Calculated properties

Formula  Space group  Theory  Remark  Elastic stiffness constant C44 [GPa]  Hill-averaged Poisson ratio  Polycrystalline longitudinal elastic wave velocity vl [km s⁻¹]  vt (polycrystal) [km s⁻¹]  Elastic Debye temperature θD [K]
Sc2InGa3N6  #164  PET-OMAD-S+D3(BJ) (machine-learned potential)  -  96.21  0.278  7.387  4.099  625.1
Sc3CuAl2  #123  SevenNet-0 (machine-learned potential)  -  29.70  0.388  4.622  1.981  251.0
Ti6CBi2  #139  MACE-MPA-0 (machine-learned potential)  doubtful: it relaxed to a cell whose proportions differ from the given one's by over 8%  75.66  0.357  4.641  2.186  285.6
KInCl3  #148  SevenNet-l3i5 (machine-learned potential)  -  5.31  0.360  2.839  1.329  139.6